Calculated properties

crystal & symmetry & theory & unit cell volume [Å³] & number of atoms in the cell \\
\hline
NaLi$_5$Ga$_7$AlSb$_2$Te$_{12}$ & P1 & r2SCAN & 848.7 & 28 \\